Formula, Space group, Case, Theory, Remark, Result
Ge2HfNb3Si2, No. 6, +2.4% [001]/[010] shear strain, LAK, -, N(E) within ~0.2 eV of EF 0.501 states/eV per atom
GeKS5Ta, No. 2, "Ta-site Zr (Zr_Ta), 1-in-6 replacement", HSE06 hybrid DFT, doubtful: it includes the strain energy of another functional's geometry, substitution energy -0.13 eV
PtSc7Br12, R-3, -, r²SCAN+rVV10, -, 300 K effective density of valence-band states NV 1.9e+20 cm^-3; energy separation to the next valence band of the same spin 0.24 eV; energy separation between the spin-up and spin-down valence-band maxima 0.32 eV
In4Co, I4/mmm, -, HSE12s, -, lowest q = 0 optical phonon frequency ν_opt (minus sign if imaginary) 20.05 1/cm